Simulation summary

crystal & symmetry & method & result \\
\hline
NbMnH & P4/nmm & r2SCAN meta-GGA & volume of the unit cell (Z = 2) 72.42 Å³ \\
HfW7 & Im-3m & r2SCAN meta-GGA & unit cell volume 261.1 Å³; number of atoms in the cell 16 \\
Cs2AgAsTe4 & Fddd & r²SCAN+rVV10 & volume of the conventional unit cell 2477 Å³; number of atoms in the cell 64 \\
HfTi$_2$Pd$_4$As$_4$ & Pm, monoclinic & r2SCAN meta-GGA & conventional cell volume (Z = 1) 187.8 Å³ \\